Calculated properties

- SrZnOTe (P63mc): r2SCAN+D4 hole mass (harmonic mean over directions) 0.346 m_e
- MgCd2Zn3Se6 (P3m1): r2SCAN hole mass (harmonic mean over directions) 0.403 m_e
- BaGaSnH (P3m1): r2SCAN hole mass (harmonic mean over directions) 0.069 m_e
- LiAlSe2 (I-42d): TASK hole mass (harmonic mean over directions) 0.685 m_e
- C12O12Ru4S4 (I-43m), pressurized to 4.5 GPa: TASK (remark: doubtful) hole mass (harmonic mean over directions) 3.978 m_e
- AgAsCO (P21/m): r2SCAN hole mass (harmonic mean over directions) 0.477 m_e
- C12H12S4 (P21/c), at 4 GPa: r2SCAN+D3(BJ) hole mass (harmonic mean over directions) 0.622 m_e
- Cd2HgZnS4 (Pmm2): PBEsol+D3(BJ)+U (remark: doubtful) hole mass (harmonic mean over directions) 0.277 m_e
- TlGaF6 (R-3), under biaxial strain of +1.5% in the (0001) plane: GLLB-SC (remark: doubtful) hole mass (harmonic mean over directions) 2.324 m_e
- CdP2 (Pna21), at 3 GPa: r2SCAN hole mass (harmonic mean over directions) 0.545 m_e
- Ag2MgSiO4 (I-4), pressurized to 4 GPa: optB88-vdW (remark: doubtful) hole mass (harmonic mean over directions) 2.407 m_e
- ordered SrSe0.4S0.4Te0.2 (Cm): BEEF-vdW hole mass (harmonic mean over directions) 0.506 m_e, energy of mixing from Sr5Se4Te and Sr5S4Te in the I4/m structure 4.541 meV/atom
- Zn4SeTe3 (P3m1): PBEsol+SOC (remark: doubtful: the gap is so narrow that the bands may be inverted) hole mass (harmonic mean over directions) 0.123 m_e
- PoGa2S4 (I4/m): r2SCAN+D3(BJ) hole mass (harmonic mean over directions) 0.952 m_e
- CsRbV2N4 (F-43m): PBEsol (remark: doubtful) hole mass (harmonic mean over directions) 0.252 m_e
- GeI2 (P63mc): EV93 hole mass (harmonic mean over directions) 1.519 m_e
- Ba3S2Se (P-3m1): r2SCAN hole mass (harmonic mean over directions) 0.621 m_e
- Rb2PtF4Cl2 (I4/mmm): PBEsol hole mass (harmonic mean over directions) 2.212 m_e
- Rb2SnBr2I2 (I4/mmm): PBEsol hole mass (harmonic mean over directions) 0.131 m_e, shear modulus (Hill average) 5.74 GPa, Young's modulus (Hill average) 15.25 GPa, elastic constant C11 38.61 GPa, elastic constant C12 4.63 GPa
- ordered Bi2AsTe0.5Se1.5 (Cm): r2SCAN (remark: doubtful: the gap is so narrow that the bands may be inverted) hole mass (harmonic mean over directions) 0.300 m_e
- ordered Cs0.5Rb0.5LiS (P4mm): r2SCAN+D3(BJ)-ATM hole mass (harmonic mean over directions) 1.164 m_e
- CsKPdC2 (P3m1): PBEsol (remark: doubtful) hole mass (harmonic mean over directions) 0.593 m_e
- PbGeO4 (Pnc2): SCAN (remark: doubtful) hole mass (harmonic mean over directions) 2.284 m_e
- CsRbLi2SiO4 (P-1): r2SCAN hole mass (harmonic mean over directions) 3.967 m_e